Computed values

CsCl-type ZrPt by PET-OMat-S (machine-learned potential) -> cell volume (Z = 1) 37.76 Å³
GaAl2PAs2 (No. 156) by PET-OMAD-S (machine-learned potential) -> volume of the unit cell 131.9 Å³, number of formula units Z 1
copper (Cu) (No. 225) by PBEsol -> unit cell volume 45.36 Å³, number of atoms in the cell 4
Li3Ag (No. 225) by r2SCAN+D3(BJ) -> unit cell volume (16 atoms) 257.1 Å³
LaSc(BO3)2 (No. 148) by PBE -> unit cell volume (hexagonal axes, 30 atoms) 361.5 Å³, volume per atom 12.05 Å³
PtCo2Cu3 (No. 187) by HSE06 -> cell volume V (Z = 1) 76.05 Å³
silver tetracyanoborate (AgBC4N4) (No. 215) by r²SCAN -> cell volume V 188.6 Å³, number of atoms in the cell 10
zirconium monosulfide (ZrS) (No. 129) by PET-MAD-S 1.6 (machine-learned potential) (remark: doubtful: it relaxed to a cell whose proportions differ from the given one's by over 8%) -> volume of the conventional unit cell 74.77 Å³, number of atoms in the cell 4
In3AlAs4 (No. 38) by AM05 -> unit cell volume 431.0 Å³, number of formula units Z 2
LaYMg2Ni8 (No. 160) by r²SCAN -> cell volume V (hexagonal axes, 36 atoms) 517.0 Å³
C17H15NO3 (No. 2) by r2SCAN+rVV10 -> cell volume (Z = 2) 658.8 Å³, volume per atom 9.150 Å³
NbAgAu (No. 194) by HSE06 -> unit-cell volume 102.5 Å³, number of atoms in the cell 6
scheelite strontium tungstate (No. 88) by PBEsol -> unit cell volume 345.8 Å³, number of atoms in the cell 24
MgCdZnSe3 (P3m1) by PBEsol+D3(BJ) -> unit cell volume (6 atoms) 148.0 Å³
LaHg3Al (No. 107) by r2SCAN+SOC -> unit-cell volume 238.2 Å³, number of formula units Z 2
K2CoSi3O9 (No. 176) by r2SCAN+U -> cell volume 372.0 Å³, number of formula units Z 2
magnesium germanium arsenide (MgGeAs2) (No. 122) by vdW-DF-cx -> volume of the conventional unit cell 395.8 Å³, number of atoms in the cell 16, volume per atom 24.74 Å³
sulfur (S) (No. 20) by r2SCAN+D3(BJ) -> unit cell volume 197.3 Å³, number of atoms in the cell 8, volume per atom 24.66 Å³
Hf3TiC4 (P4/mmm) by PET-MAD-S 1.6 (machine-learned potential) -> volume of the unit cell 95.92 Å³, number of formula units Z 1
W3Mo (No. 225) by HSE06 -> unit cell volume 252.0 Å³, number of formula units Z 4
tantalum diboride (TaB2) (No. 194) by LDA -> unit cell volume 113.2 Å³, number of atoms in the cell 12
CsGdCdS3 (Cmcm) by r2SCAN+rVV10 -> volume of the conventional unit cell 685.4 Å³, number of formula units Z 4
YCu (No. 221) by PBE -> unit cell volume (2 atoms) 42.19 Å³, volume per atom 21.10 Å³
benzene chromium tricarbonyl (C9H6CrO3) (No. 11) by rVV10 -> cell volume V 408.7 Å³, number of atoms in the cell 38